crystal, symmetry, theory, S_vib at 50 K [J/(mol K)], S_vib at 100 K [J/(mol K)], S_vib at 200 K [J/(mol K)], S_vib at 298 K [J/(mol K)], S_vib at 600 K [J/(mol K)], S_vib at 1000 K [J/(mol K)]
BaCa2O3, P-3m1, r2SCAN, 10.8, 40.8, 105.0, 154.8, 252.6, 327.6